r2SCAN meta-GGA predicts that B and Pd on each other's sites in Pd5B2 in C2/c (charge: 0) has an antisite pair formation energy (nearby sites) of 5.69 eV.

r2SCAN meta-GGA gives paired B-on-Ir and Ir-on-B antisites in Ir12Ba7B12 in R-3m, #166 (charge: 0) an antisite pair formation energy (nearby sites) of 2.52 eV.

r2SCAN+U predicts that Mo and Y on each other's sites in Y3MoO6 in R-3 (charge: 0) has an antisite pair formation energy (nearby sites) of 0.91 eV.

r2SCAN meta-GGA gives paired P-on-Ti and Ti-on-P antisites in TiP in P63/mmc, #194 (charge: 0) an antisite pair formation energy (nearby sites) of 6.60 eV.

r2SCAN+rVV10 gives paired As-on-Sr and Sr-on-As antisites in Sr3As2 in Pnma, #62 (charge: 0) (remark: ends as another defect, in which an exchanged atom lies far from the site that it was given) an antisite pair formation energy (nearby sites) of 4.20 eV.

r2SCAN meta-GGA gives paired Sc-on-Y and Y-on-Sc antisites in Cu4ScY3 in P4/mmm, #123 (charge: 0) an antisite pair formation energy (nearby sites) of 0.03 eV.

r2SCAN meta-GGA predicts that Ba and Ir on each other's sites in Ba2IrO5 in Pnma (charge: 0) (remark: ends as another defect, in which an exchanged atom lies far from the site that it was given) has an antisite pair formation energy (nearby sites) of 6.31 eV.

r2SCAN+rVV10 gives Ge and Y on each other's sites in RbYGeSe3 in P21/m (charge: 0) an antisite pair formation energy (nearby sites) of 1.80 eV.